Calculated properties

Task: estimate the PET-OMAD-S (machine-learned potential) result for SnGaBaH (P3m1, No. 156).
Answer: unit-cell volume (4 atoms) 92.66 Å³

Task: estimate the r²SCAN+U+rVV10 result for MoOSeCl7 (P-1, No. 2).
Answer: unit cell volume (20 atoms) 496.8 Å³

Task: estimate the PBEsol result for Al2Ag2SeS3 (C2, No. 5).
Answer: unit cell volume (16 atoms) 344.1 Å³ and volume per atom 21.51 Å³

Q: What does PBE give for hexagonal vanadium diboride?
A: The unit-cell volume (Z = 1) is 23.52 Å³.

Task: estimate the PET-OMat-S (machine-learned potential) result for Cd5S2Se2Te (R-3m, No. 166).
Answer: volume of the unit cell (hexagonal axes, 30 atoms) 704.6 Å³

Q: What does vdW-DF3-opt1 give for AlAuHf2 (I4/mmm, No. 139)?
A: The unit cell volume is 146.9 Å³, the number of formula units Z is 2 and the volume per atom is 18.37 Å³.

Q: What does PET-MAD-S 1.6 (machine-learned potential) give for Mg3In3Si2 (Pm)?
A: The unit cell volume is 178.6 Å³ and the number of formula units Z is 1.

Task: estimate the rev-vdW-DF2 result for Pb2Mn (I4/mcm, No. 140) (remark: not the ground state).
Answer: cell volume V (12 atoms) 277.5 Å³ and volume per atom 23.13 Å³

Task: estimate the r²SCAN+rVV10 result for Hg2SSe (P-4m2, No. 115).
Answer: cell volume 109.9 Å³, number of formula units Z 1 and volume per atom 27.49 Å³

Q: What does PBEsol give for sulvanite-type Cu3VTe4 (P-43m)?
A: The unit cell volume (Z = 1) is 195.4 Å³.

Q: What does r²SCAN+U give for V3Fe7O16 (Cm, No. 8)?
A: The volume of the unit cell (52 atoms) is 556.9 Å³.

Q: What does PBE give for Ga4NPAs2 (Cm)?
A: The conventional cell volume is 312.9 Å³ and the number of atoms in the cell is 16.

Task: estimate the LDA result for NbTaPbBaO6 (F-43m, No. 216).
Answer: unit-cell volume (40 atoms) 523.6 Å³ and volume per atom 13.09 Å³

Task: estimate the LDA result for AlHfC2 (P4/mmm, No. 123).
Answer: volume of the unit cell (4 atoms) 44.14 Å³

Task: estimate the PET-OMat-S (machine-learned potential) result for Al3MoTi2 (Cmmm, No. 65).
Answer: volume of the conventional unit cell (12 atoms) 189.7 Å³ and volume per atom 15.80 Å³

Q: What does r2SCAN give for In8MgLa2 (P4/mmm, No. 123)?
A: The unit cell volume (Z = 1) is 296.8 Å³.